First-principles data

a KPbBP2O8(021) slab (space group No. 9) was studied in DFT-r2SCAN, where its surface energy γ equals 0.51 J/m^2.
Within DFT-PBEsol, a MgAl2B6(10-10) slab (space group No. 191) (t_film = 9.1 Å) is found to have a surface energy γ of 2.94 J/m^2.
Within DFT-r2SCAN, an Al2IrO6(110) slab (space group No. 136) is found to have a surface energy γ of 1.00 J/m^2.
Within DFT-r2SCAN, the (11-2) surface of BaLaW2ON5 (space group Cm) is found to have a surface energy γ of 1.19 J/m^2.
Within DFT-r2SCAN, a Cu4CdZnGe2O8(001) slab (space group No. 1) is found to have a surface energy γ of 0.70 J/m^2.
a Cu16B15AsSe32(110) slab (space group No. 82) was studied in DFT-r2SCAN, where its surface energy γ equals 0.19 J/m^2.
Within r²SCAN+rVV10, a zincblende CdSe(100) slab (space group No. 216) is found to have a surface energy γ of 0.58 J/m^2.
Within DFT-r2SCAN, a Ti6PtIn(221) slab (space group No. 200) is found to have a surface energy γ of 1.99 J/m^2.
a SrBi2O4(22-1) slab (space group No. 15) was studied in r²SCAN+U, where its surface energy γ equals 0.39 J/m^2.
Within DFT-r2SCAN, a Mn2CoAl2B2(061) slab (space group No. 65) is found to have a surface energy γ of 1.99 J/m^2.
Within DFT-r2SCAN, a UCoGa(10-10) slab (space group No. 189) (a half-occupied layer of UCoGa termination above Ga) is found to have a surface energy γ of 1.73 J/m^2.
a MnP-type IrSi(110) slab (space group No. 62) (t_film = 5.6 Å) was studied in PET-MAD-S 1.6 (machine-learned potential), where its surface energy γ equals 2.25 J/m^2.
Within DFT-r2SCAN, the (10-12) surface of Ti3SiC2 (space group P63/mmc) is found to have a surface energy γ of 2.39 J/m^2.
a beta-TaON(111) slab (space group No. 14) was studied in DFT-r2SCAN, where its surface energy γ equals 1.57 J/m^2.
Within DFT-r2SCAN, a LiPd2Be15(20-21) slab (space group No. 187) is found to have a surface energy γ of 2.16 J/m^2.
Within r²SCAN+rVV10, the (10-1) surface of ScHf2N3 (space group C2/m) is found to have a surface energy γ of 1.94 J/m^2.